Calculated properties

r²SCAN run on CaLaIn2 [I4/mmm] finished: energy above hull = 0.0 meV/atom, cohesive energy = 3.34 eV/atom, states at Fermi level = 0.38 per eV per atom, unenhanced Sommerfeld coefficient = 3.60 mJ/(mol K²), density = 5.74 g/cm³
PBEsol+DMFT run on orthorhombic Ti2O [Cmcm] finished: electronic heat capacity coefficient γ = 3.630 mJ/(mol K²)
r²SCAN run on BaAl2Si2 [Pnma] finished: energy above hull = 0.0 meV/atom, cohesive energy = 4.08 eV/atom, states at Fermi level = 0.07 per eV per atom, unenhanced Sommerfeld coefficient = 0.85 mJ/(mol K²), density = 3.51 g/cm³
r²SCAN+rVV10 run on rhombohedral ThTcBr [R-3m] finished: energy above hull = 0.0 meV/atom, cohesive energy = 5.78 eV/atom, states at Fermi level = 0.62 per eV per atom, unenhanced Sommerfeld coefficient = 4.38 mJ/(mol K²), density = 8.18 g/cm³, formation energy with spin-orbit coupling = -0.954 eV/atom